Simulation summary

DFT (r2SCAN) gives tetragonal MoPt14V (P4/mmm) an energy above the hull (EAH) of 20 meV/atom, a cohesion energy of 5.86 eV per atom, a total DOS at the Fermi energy of 1.00 per eV per atom, a bare linear specific-heat coefficient γb of 37.8 mJ/(mol K²), a crystal density of 19.74 g/cm³ and a formation enthalpy with spin-orbit coupling of -0.227 eV per atom.

DFT (r2SCAN) gives Co2Al (Cmmm) an energy above the hull (EAH) of 30 meV/atom, a cohesion energy of 4.68 eV per atom, a total DOS at the Fermi energy of 0.32 per eV per atom, a bare linear specific-heat coefficient γb of 2.25 mJ/(mol K²) and a crystal density of 7.02 g/cm³.

PBEsol+DMFT predicts that CsCl-type CoSi (Pm-3m) (+0.8% uniaxial strain along [001]) has a γ of 6.888 mJ/(mol K²). In the lab, unstrained CoSi (B20, P213) shows a Sommerfeld coefficient of 1.1 mJ/(mol K²).

DFT (r2SCAN) gives Pb2(BO3)Br (P321) a vib. entropy (50 K) of 44.8 J/(mol K), a vib. entropy (100 K) of 97.3 J/(mol K), a vib. entropy (200 K) of 168.7 J/(mol K), a vib. entropy (298 K) of 219.1 J/(mol K), a vib. entropy (600 K) of 321.3 J/(mol K) and a vib. entropy (1000 K) of 404.6 J/(mol K).